DFT results

r2SCAN+SOC run on ordered Cd0.5Zn0.5Te0.5Se0.5 (space group I2_12_12_1, no. 24), free holes (remark: The undoped crystal's own electrons and holes change the coefficient by 10 μV/K or more up to 10¹⁸ per cm³ at 900 K, and the second set's often at heavier doping and lower temperature too. Those values hang on the gap, and on giving electrons and holes the same relaxation time. r2SCAN usually makes a gap too narrow. HSE06 gives these bands a gap of 1.41 eV) finished: maximum PF/τ at 600 K with a Seebeck coefficient of at least 100 μV/K in magnitude = 18 ×10¹⁰ W/(m K² s)
r2SCAN run on CaNiAl9 (space group P63/mmc), (0001) surface, ending in 3 Al over 3 Al finished: E_vac − EF = 4.30 eV
r2SCAN run on Pd6Au3Ga (space group P21/m) finished: resistivity × MFP, worst axis = 16.8 ×10⁻¹⁶ Ω m²
r2SCAN run on zirconium aluminum carbide (Zr2Al4C5) (space group R-3m, no. 166), (01-15) facet finished: E_vac − EF = 4.15 eV
HSE06+SOC run on CuInSeS (space group I212121), electrons finished: S at carrier concentration 1e+18 cm⁻³ and T = 300 K = -222 μV/K, S at carrier concentration 1e+19 cm⁻³ and T = 300 K = -78 μV/K, S at carrier concentration 1e+20 cm⁻³ and T = 300 K = -23 μV/K
HSE06 run on Ag2Zn0.25Fe0.75SiS4 (space group Pc), random alloy finished: theoretical energy gap = 2.85 eV
r2SCAN+rVV10 run on K2CdSnBr6 (space group R3) finished: enthalpy of formation = -1.33 eV/atom
r2SCAN+rVV10 run on MgCd2ZnSe4 (space group I-4) finished: effective mass of conduction electrons within the a–b plane = 0.15 m0, electron effective mass along c = 0.15 m0
r2SCAN+rVV10 run on ZrSi(010)/Zr3Si(100) interface finished: W_sep = 3.19 J m⁻², minimum distance across the interface d_min = 2.40 Å, Φ(ZrSi) − Φ(Zr3Si) = 0.98 eV
r2SCAN run on FeSn2 (space group Fddd) finished: elastic modulus c11 = 116 GPa, elastic modulus c12 = 44.2 GPa, elastic modulus c13 = 60.4 GPa, elastic modulus c22 = 120 GPa, elastic modulus c23 = 65.7 GPa, elastic modulus c33 = 122 GPa
HSE06 run on Ga4HgSb4Te (space group R3m, no. 160), Ga-site Mg (MgGa), site 3a at 0 0 0.2 finished: charge-state transition level (-1/0) referenced to the VBM = 0.02 eV, charge-state transition level (-1/0) under the CBM = 0.55 eV
r2SCAN run on melt-quenched amorphous Te0.7Ga0.17In0.13 (remark: a learned potential made the glass) finished: DC dielectric constant = 24.899